tetragonal Ba$_{2}$PtAu$_{3}$Ge$_{4}$ (P$\bar{4}$m2)
functional: r²SCAN
E_above_hull: 55 meV atom⁻¹
cohesive energy of the solid: 4.13 eV atom⁻¹
D(E$_{F}$): 0.49 per eV per atom
band value of the electronic specific heat coefficient: 11.5 mJ/(mol K²)
ρ: 10.03 g cm⁻³
ΔE$_{f}$ with SOC: -0.581 eV atom⁻¹

tetragonal Ti$_{2}$MnCu (P4/mmm)
functional: r²SCAN
E_above_hull: 71 meV atom⁻¹
cohesive energy of the solid: 4.20 eV atom⁻¹
D(E$_{F}$): 1.16 per eV per atom
band value of the electronic specific heat coefficient: 10.92 mJ/(mol K²)
ρ: 6.18 g cm⁻³

tetragonal K$_{3}$Cu$_{2}$Br$_{7}$ (I4/mmm)
functional: r2SCAN+U+rVV10
E_above_hull: 36 meV atom⁻¹
D(E$_{F}$): 0.21 per eV per atom
band value of the electronic specific heat coefficient: 6.0 mJ/(mol K²)
ρ: 3.98 g cm⁻³

Zr8Pd3In (P4/mmm)
functional: r²SCAN
E_above_hull: 24 meV atom⁻¹
cohesive energy of the solid: 5.45 eV atom⁻¹
D(E$_{F}$): 0.73 per eV per atom
band value of the electronic specific heat coefficient: 20.8 mJ/(mol K²)
ρ: 7.77 g cm⁻³

rhombohedral Pu$_{2}$Ir$_{3}$Si (R$\bar{3}$m)
functional: r²SCAN
E_above_hull: 0.0 meV atom⁻¹
cohesive energy of the solid: 6.31 eV atom⁻¹
D(E$_{F}$): 0.81 per eV per atom
band value of the electronic specific heat coefficient: 11.40 mJ/(mol K²)
ρ: 17.43 g cm⁻³
ΔE$_{f}$ with SOC: -0.909 eV atom⁻¹

Ni5Sn3 (C2/c)
functional: r²SCAN
E_above_hull: 21 meV atom⁻¹
cohesive energy of the solid: 4.31 eV atom⁻¹
D(E$_{F}$): 0.60 per eV per atom
band value of the electronic specific heat coefficient: 11.44 mJ/(mol K²)
ρ: 9.42 g cm⁻³
ΔE$_{f}$ with SOC: -0.179 eV atom⁻¹

cubic Tb$_{3}$Os$_{4}$Ge$_{13}$ (Pm$\bar{3}$n)
functional: r²SCAN
remark: 4f levels left out
E_above_hull: 36 meV atom⁻¹
D(E$_{F}$): 0.35 per eV per atom
band value of the electronic specific heat coefficient: 16.4 mJ/(mol K²)
ρ: 9.84 g cm⁻³
ΔE$_{f}$ with SOC: -0.336 eV atom⁻¹

monoclinic Sc$_{4}$AsPSe$_{2}$ (P2/m)
functional: r²SCAN
E_above_hull: 11 meV atom⁻¹
cohesive energy of the solid: 5.23 eV atom⁻¹
D(E$_{F}$): 0.42 per eV per atom
band value of the electronic specific heat coefficient: 7.92 mJ/(mol K²)
ρ: 4.59 g cm⁻³

cubic ScCo$_{4}$Pd (F$\bar{4}$3m)
functional: r²SCAN
E_above_hull: 90 meV atom⁻¹
cohesive energy of the solid: 4.72 eV atom⁻¹
D(E$_{F}$): 0.92 per eV per atom
band value of the electronic specific heat coefficient: 12.96 mJ/(mol K²)
ρ: 8.23 g cm⁻³

FeOTe (Cmmm)
functional: r²SCAN
E_above_hull: 214 meV atom⁻¹
cohesive energy of the solid: 4.02 eV atom⁻¹
D(E$_{F}$): 0.51 per eV per atom
band value of the electronic specific heat coefficient: 3.57 mJ/(mol K²)
ρ: 6.49 g cm⁻³
ΔE$_{f}$ with SOC: -0.760 eV atom⁻¹

monoclinic La$_{8}$GaAl$_{2}$ (C2/m)
functional: r²SCAN
E_above_hull: 34 meV atom⁻¹
cohesive energy of the solid: 4.06 eV atom⁻¹
D(E$_{F}$): 0.94 per eV per atom
band value of the electronic specific heat coefficient: 24.4 mJ/(mol K²)
ρ: 5.94 g cm⁻³

Sb3As (R-3m)
functional: r2SCAN+rVV10
E_above_hull: 73 meV atom⁻¹
cohesive energy of the solid: 2.79 eV atom⁻¹
D(E$_{F}$): 0.35 per eV per atom
band value of the electronic specific heat coefficient: 3.28 mJ/(mol K²)
ρ: 6.91 g cm⁻³
ΔE$_{f}$ with SOC: 0.069 eV atom⁻¹

orthorhombic TbCoC$_{2}$ (Amm2)
functional: r²SCAN
E_above_hull: 9 meV atom⁻¹
D(E$_{F}$): 0.33 per eV per atom
band value of the electronic specific heat coefficient: 3.16 mJ/(mol K²)
ρ: 8.37 g cm⁻³

tetragonal CaYRhPt (P4mm)
functional: r²SCAN
E_above_hull: 52 meV atom⁻¹
cohesive energy of the solid: 5.22 eV atom⁻¹
D(E$_{F}$): 0.28 per eV per atom
band value of the electronic specific heat coefficient: 2.60 mJ/(mol K²)
ρ: 8.64 g cm⁻³
ΔE$_{f}$ with SOC: -0.865 eV atom⁻¹

monoclinic Sc$_{2}$CoSn$_{2}$ (C2/m)
functional: r²SCAN
E_above_hull: 59 meV atom⁻¹
cohesive energy of the solid: 4.36 eV atom⁻¹
D(E$_{F}$): 0.44 per eV per atom
band value of the electronic specific heat coefficient: 5.15 mJ/(mol K²)
ρ: 6.28 g cm⁻³
ΔE$_{f}$ with SOC: -0.505 eV atom⁻¹

orthorhombic Y$_{4}$Co$_{3}$Ga (Pmm2)
functional: r²SCAN
E_above_hull: 82 meV atom⁻¹
cohesive energy of the solid: 4.39 eV atom⁻¹
D(E$_{F}$): 0.75 per eV per atom
band value of the electronic specific heat coefficient: 14.16 mJ/(mol K²)
ρ: 5.77 g cm⁻³

orthorhombic ScCu$_{2}$Ga$_{2}$ (Immm)
functional: r²SCAN
E_above_hull: 37 meV atom⁻¹
cohesive energy of the solid: 3.88 eV atom⁻¹
D(E$_{F}$): 0.33 per eV per atom
band value of the electronic specific heat coefficient: 3.90 mJ/(mol K²)
ρ: 6.78 g cm⁻³

orthorhombic Sr$_{3}$Rh$_{3}$Ga$_{8}$ (Immm)
functional: r²SCAN
E_above_hull: 114 meV atom⁻¹
cohesive energy of the solid: 3.74 eV atom⁻¹
D(E$_{F}$): 0.52 per eV per atom
band value of the electronic specific heat coefficient: 17.2 mJ/(mol K²)
ρ: 6.74 g cm⁻³

orthorhombic Zr$_{3}$Co$_{2}$In$_{7}$ (Cmmm)
functional: r²SCAN
E_above_hull: 122 meV atom⁻¹
cohesive energy of the solid: 3.81 eV atom⁻¹
D(E$_{F}$): 0.48 per eV per atom
band value of the electronic specific heat coefficient: 13.4 mJ/(mol K²)
ρ: 7.92 g cm⁻³

orthorhombic La$_{2}$Rh$_{2}$Au (Cmmm)
functional: r²SCAN
E_above_hull: 8 meV atom⁻¹
cohesive energy of the solid: 5.23 eV atom⁻¹
D(E$_{F}$): 0.55 per eV per atom
band value of the electronic specific heat coefficient: 6.50 mJ/(mol K²)
ρ: 9.73 g cm⁻³
ΔE$_{f}$ with SOC: -0.800 eV atom⁻¹

orthorhombic CoPd$_{5}$ (Cmmm)
functional: r²SCAN
E_above_hull: 4 meV atom⁻¹
cohesive energy of the solid: 4.22 eV atom⁻¹
D(E$_{F}$): 0.79 per eV per atom
band value of the electronic specific heat coefficient: 11.10 mJ/(mol K²)
ρ: 11.29 g cm⁻³

orthorhombic Y$_{2}$B$_{3}$C (Pmm2)
functional: r²SCAN
E_above_hull: 123 meV atom⁻¹
cohesive energy of the solid: 6.25 eV atom⁻¹
D(E$_{F}$): 0.22 per eV per atom
band value of the electronic specific heat coefficient: 3.06 mJ/(mol K²)
ρ: 5.42 g cm⁻³

orthorhombic Y$_{2}$In$_{3}$Ge$_{3}$ (Pmmm)
functional: r²SCAN
E_above_hull: 80 meV atom⁻¹
cohesive energy of the solid: 3.83 eV atom⁻¹
D(E$_{F}$): 0.44 per eV per atom
band value of the electronic specific heat coefficient: 8.32 mJ/(mol K²)
ρ: 6.91 g cm⁻³

NiRh2Pt (P4mm)
functional: r²SCAN
E_above_hull: 45 meV atom⁻¹
cohesive energy of the solid: 5.32 eV atom⁻¹
D(E$_{F}$): 1.14 per eV per atom
band value of the electronic specific heat coefficient: 10.72 mJ/(mol K²)
ρ: 14.21 g cm⁻³
ΔE$_{f}$ with SOC: -0.019 eV atom⁻¹

cubic Tm$_{3}$Ir$_{4}$Ge$_{13}$ (Pm$\bar{3}$n)
functional: r²SCAN
remark: 4f levels left out
E_above_hull: 68 meV atom⁻¹
D(E$_{F}$): 0.33 per eV per atom
band value of the electronic specific heat coefficient: 15.6 mJ/(mol K²)
ρ: 10.33 g cm⁻³
ΔE$_{f}$ with SOC: -0.489 eV atom⁻¹

cubic Sc$_{3}$Ni$_{6}$Al$_{2}$ (Im$\bar{3}$m)
functional: r²SCAN
E_above_hull: 0.0 meV atom⁻¹
cohesive energy of the solid: 4.88 eV atom⁻¹
D(E$_{F}$): 0.56 per eV per atom
band value of the electronic specific heat coefficient: 14.4 mJ/(mol K²)
ρ: 5.73 g cm⁻³

Sc2HfRu3 (P-3m1)
functional: r²SCAN
E_above_hull: 1 meV atom⁻¹
cohesive energy of the solid: 6.25 eV atom⁻¹
D(E$_{F}$): 0.55 per eV per atom
band value of the electronic specific heat coefficient: 7.80 mJ/(mol K²)
ρ: 9.63 g cm⁻³
ΔE$_{f}$ with SOC: -0.698 eV atom⁻¹

monoclinic LaAu$_{11}$Sn (C2/m)
functional: r²SCAN
E_above_hull: 49 meV atom⁻¹
cohesive energy of the solid: 3.68 eV atom⁻¹
D(E$_{F}$): 0.29 per eV per atom
band value of the electronic specific heat coefficient: 9.0 mJ/(mol K²)
ρ: 15.67 g cm⁻³
ΔE$_{f}$ with SOC: -0.230 eV atom⁻¹

monoclinic Cs$_{4}$Pa$_{3}$Si$_{4}$O$_{17}$ (C2/m)
functional: r²SCAN
E_above_hull: 0.0 meV atom⁻¹
cohesive energy of the solid: 6.36 eV atom⁻¹
D(E$_{F}$): 0.40 per eV per atom
band value of the electronic specific heat coefficient: 26.3 mJ/(mol K²)
ρ: 5.26 g cm⁻³
ΔE$_{f}$ with SOC: -3.197 eV atom⁻¹

tetragonal ordered BaAg$_{2}$Ga$_{1.5}$Al$_{0.5}$ (P$\bar{4}$m2)
functional: r²SCAN
E_above_hull: 76 meV atom⁻¹
cohesive energy of the solid: 3.04 eV atom⁻¹
D(E$_{F}$): 0.59 per eV per atom
band value of the electronic specific heat coefficient: 6.95 mJ/(mol K²)
ρ: 6.66 g cm⁻³

orthorhombic Y$_{3}$ScS$_{4}$ (Cmmm)
functional: r²SCAN
E_above_hull: 20 meV atom⁻¹
cohesive energy of the solid: 5.73 eV atom⁻¹
D(E$_{F}$): 0.46 per eV per atom
band value of the electronic specific heat coefficient: 8.64 mJ/(mol K²)
ρ: 4.50 g cm⁻³

orthorhombic CuAu$_{8}$Sn$_{2}$ (Immm)
functional: r²SCAN
E_above_hull: 41 meV atom⁻¹
cohesive energy of the solid: 3.45 eV atom⁻¹
D(E$_{F}$): 0.30 per eV per atom
band value of the electronic specific heat coefficient: 7.9 mJ/(mol K²)
ρ: 14.96 g cm⁻³
ΔE$_{f}$ with SOC: -0.018 eV atom⁻¹